Computed values

Crystal, Symmetry, Functional, Result
TcTaSrKO6, Cmmm, DFT-r2SCAN, cell volume (40 atoms) 503.2 Å³; volume per atom 12.58 Å³
AlGa6P5As2, R3m, DFT-PBEsol, "cell volume (hexagonal axes, Z = 3) 875.6 Å³; volume per atom 20.85 Å³"
SnAlCuSe4, Imma, DFT-r2SCAN, unit cell volume (28 atoms) 625.0 Å³
Mo3N2, P63/mcm, DFT-r2SCAN, unit cell volume (Z = 4) 224.6 Å³
rhombohedral antimony, -, PET-OMat-S (machine-learned potential), unit cell volume (hexagonal axes) 192.2 Å³; number of atoms in the cell 6; volume per atom 32.04 Å³
3R-copper indium oxide, -, SevenNet-0 (machine-learned potential), "volume of the unit cell (hexagonal axes, 12 atoms) 170.5 Å³"
ordered chalcopyrite zinc tin phosphide, -, PET-MAD-S 1.6 (machine-learned potential), cell volume (Z = 4) 362.8 Å³
AlCs2H3F2, Amm2, DFT-PBEsol, conventional cell volume (16 atoms) 316.4 Å³
ZrTiPd2Si4, Pm, DFT-PBEsol, cell volume V 121.7 Å³; number of atoms in the cell 8
ZrSn2S4Se2, P3m1, rVV10, unit cell volume 220.1 Å³; number of formula units Z 1
La4GeAsI2, P2/m, r2SCAN+rVV10, unit-cell volume (8 atoms) 260.7 Å³
GaZn2Au, P4/mmm, PET-MAD-S 1.6 (machine-learned potential), unit cell volume (4 atoms) 63.97 Å³